First-principles data

Ca6NiN5 [P63/mcm] was studied in r²SCAN, where its quadrupole coupling size (Ni) equals 67.7 MHz and its highest NQR line (Ni) equals 35.0 MHz. Within r²SCAN+U, Ba4 Np1 O12 Zr3 [Im-3m, cubic] is found to have an energy above hull of 22 meV/atom and a density of 6.70 g/cm³. Within PET-MAD-S 1.6 (machine-learned potential), W4Nb3Mo [Cm] (+1.5% biaxial strain in the (001) plane) is found to have a lowest optical phonon at the zone centre (negative if imaginary) of 121.5 cm⁻¹. Sb substituting for Ga in chalcopyrite CuGaTe2 [I-42d] (1 in 10) was studied in r²SCAN, where its lattice constant a equals 6.065 Å, its lattice constant c equals 12.13 Å, its mean distance from the doped site to its 4 nearest neighbours equals 2.961 Å and its change in volume per atom equals 2.052 %.